Crystal  Space group  Functional  Result
Rb3Au7  Cmmm  r2SCAN  C11 71.0 GPa; C12 37.2 GPa; C13 31.1 GPa; C22 75.6 GPa; C23 62.8 GPa; C33 97.3 GPa
LaYIr4Si4  #123  r2SCAN  C11 327 GPa; C12 138 GPa; C13 94.4 GPa; C33 231 GPa; C44 113 GPa; C66 151 GPa
Nd5O4(TeO3)2Cl3  #12  r2SCAN  C46 -5.1 GPa
Ag2CdSiSe3S  #8  r²SCAN+rVV10 and r²SCAN  C11 81.9 GPa; C12 39.1 GPa; C13 49.1 GPa; C22 80.1 GPa; C23 48.0 GPa; C33 68.6 GPa
Sr3Al2Ge2  Immm  r2SCAN  C44 27.9 GPa; C55 29.7 GPa; C66 35.3 GPa
NiIrSbO6  #102  r²SCAN+U  C11 269 GPa; C12 186 GPa; C13 152 GPa; C33 449 GPa; C44 111 GPa; C66 197 GPa
MnO(SO4)  C2/c  r²SCAN+U  C46 0.4 GPa
CrO(OH)  #160  r²SCAN+U+rVV10  C11 284 GPa; C12 79.6 GPa; C13 53.3 GPa; C33 236 GPa; C44 17.1 GPa; C14 -0.6 GPa
LaPdIn2  #63  r2SCAN  C11 121 GPa; C12 65.0 GPa; C13 73.2 GPa; C22 95.6 GPa; C23 55.2 GPa; C33 102 GPa
SrPt2GeSi  #129  r2SCAN  C11 180 GPa; C12 71.4 GPa; C13 107 GPa; C33 169 GPa; C44 53.4 GPa; C66 19.9 GPa
LaY2Cu2Ga2  #166  r2SCAN  C11 138 GPa; C12 40.5 GPa; C13 42.0 GPa; C33 67.6 GPa; C44 33.3 GPa; C14 7.8 GPa
Sm3Co2Ge4  #12  r2SCAN  C44 49.1 GPa; C55 50.6 GPa; C66 74.5 GPa; C15 13.2 GPa; C25 6.3 GPa; C35 -13.7 GPa
Sr4Ta3O10  I4/mmm  r2SCAN  C11 349 GPa; C12 75.6 GPa; C13 96.3 GPa; C33 310 GPa; C44 57.4 GPa; C66 51.6 GPa
Ba2MnS3  Pnma  r²SCAN+rVV10  C44 27.4 GPa; C55 28.3 GPa; C66 35.0 GPa
VAgSb  #129  r2SCAN  C11 129 GPa; C12 45.2 GPa; C13 42.0 GPa; C33 147 GPa; C44 11.6 GPa; C66 34.9 GPa
YZnAl  #62  r2SCAN  C44 71.0 GPa; C55 60.9 GPa; C66 64.1 GPa